r2SCAN, quasi-harmonic to first order gives hexagonal TaGe₂ [P6₂22] an average linear CTE at room temperature (r2SCAN) of 9.3 ×10⁻⁶ K⁻¹, an average linear thermal expansion coefficient from 300 to 1000 K calculated with r2SCAN of 9.7 ×10⁻⁶ K⁻¹, an average Grüneisen parameter at room temperature (r2SCAN) of 1.81 and a constant-volume thermal pressure coefficient at room temperature from the r2SCAN functional of 4.45 MPa/K.